{"compound": "Mo2CrN3", "space_group": "R-3", "method": "MACE-MPA-0 (machine-learned potential)", "unit cell volume (hexagonal axes, 36 atoms) [Å³]": 340.3}
{"compound": "AgIn2", "space_group": "Fm-3m", "method": "DFT (r2SCAN)", "unit cell volume [Å³]": 289.2, "number of formula units Z": 4}
{"compound": "wolframite InTaO4", "space_group": "P2/c", "method": "DFT (PBEsol)", "unit cell volume (12 atoms) [Å³]": 144.8}
{"compound": "Rb3K2InCl6", "space_group": "C2/m", "method": "r²SCAN+rVV10", "unit cell volume [Å³]": 788.9, "number of atoms in the cell": 24}
{"compound": "ordered InP0.25As0.5Sb0.25", "space_group": "R3m", "method": "GFN1-xTB (tight binding)", "unit cell volume (hexagonal axes, 24 atoms) [Å³]": 699.6, "volume per atom [Å³]": 29.15}
{"compound": "Nb2WIrO8", "space_group": "Cmm2", "method": "DFT (PBE)", "unit cell volume [Å³]": 278.2, "number of formula units Z": 2}
{"compound": "Al3InNPAs2", "space_group": "Pmm2", "method": "GFN1-xTB (tight binding)", "unit cell volume [Å³]": 159.0, "number of formula units Z": 1, "volume per atom [Å³]": 19.88}
{"compound": "MnZn4Se5", "space_group": "R3m", "method": "DFT (PBEsol)", "unit cell volume (hexagonal axes) [Å³]": 685.4, "number of atoms in the cell": 30, "volume per atom [Å³]": 22.85}
{"compound": "Li2WO3(TeO3)", "space_group": "P21/c", "method": "optB88-vdW", "unit cell volume (Z = 4) [Å³]": 490.4}
{"compound": "Cu2CdSnS2Se2", "space_group": "Pc", "method": "PET-MAD-S 1.6 (machine-learned potential)", "unit cell volume [Å³]": 365.2, "number of formula units Z": 2}
{"compound": "Na4NiRuO6", "space_group": "C2", "method": "r²SCAN+U", "unit cell volume [Å³]": 259.4, "number of atoms in the cell": 24}
{"compound": "Rb2KFeF6", "space_group": "C2/m", "method": "hybrid DFT (HSE06)", "unit cell volume (Z = 2) [Å³]": 357.0}
{"compound": "MgHgHF3", "space_group": "Cmcm", "method": "SevenNet-0 (machine-learned potential)", "unit cell volume [Å³]": 340.1, "number of atoms in the cell": 24, "volume per atom [Å³]": 14.17}
{"compound": "NbHS2", "space_group": "P63/mmc", "method": "rev-vdW-DF2", "unit cell volume [Å³]": 120.7, "number of formula units Z": 2, "volume per atom [Å³]": 15.09}
{"compound": "CdSb4Se7", "space_group": "P-3m1", "method": "r²SCAN+D4", "unit cell volume (12 atoms) [Å³]": 319.7}
{"compound": "potassium hexafluorophosphate (KPF6)", "space_group": "R-3m", "method": "r²SCAN0", "unit cell volume (hexagonal axes) [Å³]": 310.6, "number of formula units Z": 3}
{"compound": "TiCoCu", "space_group": "Cmcm", "method": "SevenNet-l3i5 (machine-learned potential)", "unit cell volume (12 atoms) [Å³]": 152.2}
{"compound": "AgCuAl", "space_group": "P-6m2", "method": "r²SCAN-L", "unit cell volume (3 atoms) [Å³]": 44.48}
{"compound": "NaMgSb", "space_group": "P4/nmm", "method": "MACE-MPA-0 (machine-learned potential)", "unit cell volume (6 atoms) [Å³]": 166.2}
{"compound": "Rh7Ga", "space_group": "Fm-3m", "method": "DFT (PBEsol)", "unit cell volume [Å³]": 432.5, "number of atoms in the cell": 32, "volume per atom [Å³]": 13.52}
{"compound": "In2CO", "space_group": "P3m1", "method": "SevenNet-0 (machine-learned potential)", "unit cell volume (4 atoms) [Å³]": 67.73, "volume per atom [Å³]": 16.93}
{"compound": "Cr7Ge", "space_group": "C2/m", "method": "DFT (r2SCAN)", "unit cell volume (16 atoms) [Å³]": 214.7}
{"compound": "PdPtCuIn", "space_group": "F-43m", "method": "DFT (r2SCAN)", "unit cell volume (16 atoms) [Å³]": 246.2}
{"compound": "GdInN2", "space_group": "R-3m", "method": "DFT (PBE)", "unit cell volume (hexagonal axes) [Å³]": 170.8, "number of atoms in the cell": 12}